Simulation summary

SbSF [#9] by r2SCAN+D4 → net moment per formula unit 0.00 μB
Rb2SiH6 [Fm-3m] by r2SCAN+rVV10 → net moment per formula unit 0.00 μB
YCo<sub>2</sub>SiSb [#107] by DFT (r2SCAN) (remark: another spin order may be lower) → net moment per formula unit 1.49 μB
TiTaFeCo [#216] by PBEsol+SOC (remark: another spin order may be lower) → net moment per formula unit 1.74 μB
MnSi [#216] by PBE+D2 (remark: another spin order may be lower) → net moment per formula unit 2.59 μB
NbSe<sub>2</sub>S<sub>2</sub> [#12] by DFT (r2SCAN) → net moment per formula unit 0.00 μB
Pt<sub>2</sub>S<sub>3</sub> [#166] by r2SCAN+rVV10 → net moment per formula unit 0.00 μB
CsSn<sub>5</sub> [#191] by r2SCAN+rVV10 → net moment per formula unit 0.00 μB
Cu<sub>4</sub>TiS<sub>4</sub> [#215] by r2SCAN+rVV10 → net moment per formula unit 0.00 μB
K<sub>2</sub>Ni<sub>2</sub>Nb<sub>4</sub>O<sub>13</sub> [#12] by DFT (r2SCAN) (remark: another spin order may be lower) → net moment per formula unit 4.01 μB
NdTaO4 [P2/c] by DFT (PBEsol) (remark: other calculations of this phase find no net moment) → net moment per formula unit 3.0 μB
WCrPt14 [P4/mmm] by DFT (r2SCAN) → net moment per formula unit 0.00 μB
Ba3NiTa2O9 [P-3m1] by revPBE (remark: in its own antiferromagnetic order) → net moment per formula unit 0.00 μB
Mn<sub>2</sub>OCl<sub>2</sub> [#22] by DFT (r2SCAN) → net moment per formula unit 0.00 μB
LiCu<sub>2</sub>NbS<sub>4</sub> [#111] by DFT (r2SCAN) → net moment per formula unit 0.00 μB
TiFe<sub>3</sub>O<sub>6</sub> [#146] by DFT (r2SCAN) → net moment per formula unit 14.0 μB
LiNb<sub>3</sub>O<sub>5</sub>F<sub>6</sub> [#15] by r2SCANh → net moment per formula unit 0.00 μB
CaRhGeSi [#63] by DFT (r2SCAN) → net moment per formula unit 0.00 μB
VNbO4 [Pc] by DFT (PBE) (remark: another spin order may be lower) → net moment per formula unit 1.99 μB
Mg2HfIr2Ag [P4/mmm] by DFT (r2SCAN) → net moment per formula unit 0.00 μB
FeCo<sub>4</sub>Sn<sub>5</sub> [#123] by OFR2 (remark: another spin order may be lower) → net moment per formula unit 4.34 μB
Cr<sub>2</sub>NiZn [#123] by DFT (r2SCAN) → net moment per formula unit 0.00 μB
SrCr<sub>2</sub>C<sub>2</sub> [#139] by DFT (r2SCAN) (remark: another spin order may be lower) → net moment per formula unit 4.00 μB
BiSb<sub>2</sub>Se<sub>4</sub> [#63] by r2SCAN+rVV10 → net moment per formula unit 0.00 μB